compound, space group, system, theory, result
orthorhombic AuSmGe, #36, under biaxial strain of -3% in the (0001) plane, PBEsol, lattice constant a 4.303 Å; lattice constant b 7.458 Å; lattice constant c 8.128 Å; density 10.70 g/cm³; mean distance to the nearest neighbour 2.701 Å; shortest distance from Au to its first shell of neighbours 2.502 Å
monoclinic Zn3MgPb2S6, #6, -, PET-OMat-S (machine-learned potential), bulk modulus 51 GPa
monoclinic Al4Sr3Si2, #12, -, r2SCAN, unscreened plasma energy of free electrons 2.80 eV; least unscreened plasma energy over polarisations 2.38 eV; lowest plasmon 12.17 eV; sunlight absorbed by an opaque piece 59 %; daylight through a 10 nm film 29 %; width of hyperbolic range 0.00 eV
MgCo2S4, Fd-3m, -, r2SCAN, energy above hull 71 meV/atom; cohesive energy 4.06 eV/atom; density 3.87 g/cm³